Simulation summary

tetragonal BSi₂As in I-42d was studied in SevenNet-0 (machine-learned potential), where its cell volume (16 atoms) equals 274.2 Å³ and its volume per atom equals 17.14 Å³.
trigonal Sn₂Ag₂LaSr in P-3m1 was studied in r2SCAN+SOC, where its unit cell volume (Z = 1) equals 166.5 Å³.
tetragonal Hf₂GeSiS₂ in P-4m2 was studied in PBE, where its unit cell volume equals 102.7 Å³ and its number of atoms in the cell equals 6.
orthorhombic CuPt₂Mo in Cmmm was studied in r2SCAN, where its cell volume V (Z = 2) equals 114.3 Å³.
Within r2SCAN, Zr2CuZn16 in R3m is found to have a unit cell volume (hexagonal axes, Z = 3) of 828.8 Å³.
orthorhombic Zn₂LaSrSi₂ in Pmma was studied in r2SCAN, where its unit-cell volume equals 276.8 Å³, its number of atoms in the cell equals 12 and its volume per atom equals 23.06 Å³.
FrK2TaO4 in I-42m was studied in PBEsol, where its unit cell volume (Z = 2) equals 345.4 Å³.
Within AM05, TiTe in P-6m2 is found to have a volume of the unit cell (2 atoms) of 41.57 Å³.
CsCdSb in P4/nmm was studied in PET-MAD-S 1.6 (machine-learned potential), where its unit cell volume (6 atoms) equals 220.6 Å³.
monoclinic Nb₃Zr₃C₄ in C2 was studied in optPBE-vdW, where its volume of the unit cell (20 atoms) equals 286.0 Å³.
Cs2SnGeF2Br4 in Pm was studied in r2SCAN, where its conventional cell volume equals 310.7 Å³, its number of formula units Z equals 1 and its volume per atom equals 31.07 Å³.
orthorhombic ZnMo in Amm2 was studied in r2SCAN+rVV10, where its volume of the conventional unit cell equals 178.1 Å³ and its number of atoms in the cell equals 12.